WCu5 [P-62m] was studied in PET-OMAD-S (machine-learned potential), where its C44 equals 51.90 GPa, its Poisson's ratio from the Hill-averaged bulk and shear moduli equals 0.336, its longitudinal acoustic velocity (polycrystalline average) equals 4.840 km s⁻¹, its polycrystalline transverse sound velocity equals 2.404 km s⁻¹ and its Debye temperature Θ_D from the average sound velocity equals 349.6 K.